Computed values

C10H8N2O4 in C2/c, no. 15 | r²SCAN+rVV10 | mean Bader charge (C): 0.36 e | mean Bader charge (H): 0.09 e | mean Bader charge (O): -0.87 e | mean Bader charge (N): -0.47 e
Cs4PbCd3Cl12 in Im-3m, no. 229 | r²SCAN+rVV10 | energy above hull: 8 meV/atom | cohesive energy: 3.15 eV/atom | density: 4.15 g/cm³ | formation energy with spin-orbit coupling: -1.835 eV/atom
Cu2SiTe2Se in Cmc21, holes | r²SCAN + spin-orbit coupling (remark: The undoped crystal's own electrons and holes change the coefficient by 10 μV/K or more up to 10¹⁹ per cm³ at 600 K and up to 10²⁰ at 900 K, and the second set's often at heavier doping and lower temperature too. Those values, of which some even have their sign reversed, hang on the gap, and on giving electrons and holes the same relaxation time. r2SCAN usually makes a gap too narrow. HSE06 gives these bands a gap of 0.94 eV) | Seebeck coefficient at 300 K (doping 1e+18 per cm³): 558 μV/K | Seebeck coefficient at 300 K (doping 1e+19 per cm³): 362 μV/K | Seebeck coefficient at 300 K (doping 1e+20 per cm³): 180 μV/K | Seebeck coefficient at 300 K (doping 1e+21 per cm³): 50 μV/K
Y5Pd4Si6 in Immm, no. 71 | r²SCAN | absorption of a small sphere in water (400 to 700 nm): 13 μm²/μm³ | absorption of a small sphere in water (700 to 1350 nm): 5.4 μm²/μm³
Mg6CdIn in P-6m2, no. 187 | r²SCAN | interband ε2 (3 eV): 4.8 | interband ε2 (5 eV): 0.80
BiNb3O9 in P2_1/m, no. 11 | HSE | calculated band gap: 3.44 eV
antiperovskite Lu3InN | r²SCAN | phonon-limited resistivity at 300 K: 23.0 μΩ cm
Ba8Bi4O17 in I4mm, no. 107 | r²SCAN shifted to the HSE06 gap | calculated onset above band gap: 0.63 eV | onset of direct absorption at 10 per μm: 2.58 eV | direct absorption at 589 nm: 0.00 per μm | efficiency of an ideal solar cell 0.5 μm thick by direct absorption: 10.2 %
La4CoIn in C2/m, no. 12 | r²SCAN+rVV10 | magnetic moment: 0.00 μB per atom
Sr4BiI5 in C2/m, Bi on I's site, site 2c at 0 0 0.5, in the growth that favours it most | r²SCAN+rVV10 with HSE06 band edges | formation energy with Fermi level at valence band top (charge +2): 2.17 eV | formation energy with Fermi level at valence band top (charge +1): 1.58 eV | formation energy with Fermi level at valence band top (charge 0): 1.64 eV | formation energy with Fermi level at valence band top (charge -1): 2.25 eV | formation energy with Fermi level at valence band top (charge -2): 3.87 eV
MoN(10-10) (P6_3mc)/NdHg(110) (Pm-3m) stack | r²SCAN+rVV10 | work of separation: 3.12 J/m² | shortest distance across: 2.25 Å | contact potential: 1.35 eV
C8H4N2 in P2_1/c, no. 14 | r²SCAN+rVV10 | shear modulus: 5.2 GPa | Young's modulus: 13.9 GPa | Poisson ratio: 0.32 | density: 1.40 g/cm³ | hydrostatic bulk modulus: 11.9 GPa | universal anisotropy index: 1.7
Mg6IrPd2 in P-3m1, no. 164 | PET-OMAD-S (machine-learned potential) | formation energy: -0.37 eV per atom
Ca3GaN3 in P63/m, holes | HSE06 + spin-orbit coupling | highest power factor over relaxation time (300 K): 17 ×10¹⁰ W/(m K² s) | highest power factor over relaxation time (600 K): 31 ×10¹⁰ W/(m K² s) | highest power factor over relaxation time (900 K): 40 ×10¹⁰ W/(m K² s)
Y4N2S3 in Pnnm, interstitial H, in the growth that favours it most | r²SCAN with HSE06 band edges | formation energy with Fermi level in mid gap: 0.02 eV
ScCrIr4Ga2 in P4/mmm | r²SCAN | log moment slope with log volume: 0.79 | hydrostatic bulk modulus: 228 GPa
MoC(11-20) (P-6m2)/MoSe2(0001) (P6_3/mmc) stack | r²SCAN+rVV10 | shortest distance across: 2.65 Å | interface dipole: -0.10 eV
GdFeSi in P4/nmm, no. 129 | r²SCAN | absorption of a small sphere in water (400 to 700 nm): 17 μm²/μm³ | absorption of a small sphere in water (700 to 1350 nm): 5.9 μm²/μm³
germanium monoxide (GeO) in Pmn2_1, no. 31 | r²SCAN+rVV10 | electron mass within layers: 0.40 m_e | electron density of states mass: 1.2 m_e | effective density of conduction states at 300 K: 3.4e+19 per cm³ | distance to the next conduction band: 0.00 eV | hole mass: 0.48 m_e | hole mass within layers: 0.44 m_e
Al2AsP in I-42d, no. 122 | r²SCAN | electron mass (in the ab plane): 0.33 m_e | electron mass (along c): 0.35 m_e
LaZnAlGe2 in P3m1, no. 156 | r²SCAN | mean Bader basin volume (La): 22.9 Å³ | mean Bader basin volume (Zn): 17.0 Å³ | mean Bader basin volume (Al): 10.0 Å³ | mean Bader basin volume (Ge): 30.8 Å³
PbS(100) (Fm-3m) with a Ba3In2O6(001) (I4/mmm) overlayer | r²SCAN+rVV10 with HSE06 band edges | valence offset (film less substrate): -2.26 eV | conduction offset (film less substrate): -0.592 eV
RhCu4 in I4/m, no. 87 | GGA-PBEsol (remark: doubtful: the average over energy may be far from the value at the Fermi level itself, and can even change the other way) | density of states within about 0.4 eV of the Fermi level: 0.654 states/eV per atom
Sm(SeO3)Cl in Pnma, no. 62, point defect O_i, assuming phase equilibrium with the bulk decomposition products | r²SCAN with HSE06 band edges (remark: further charges may be stable) | formation energy with Fermi level at valence band top (charge +1): 1.64 eV | formation energy with Fermi level at valence band top (charge 0): 2.38 eV | formation energy with Fermi level at valence band top (charge -1): 5.36 eV | formation energy with Fermi level at valence band top (charge -2): 8.36 eV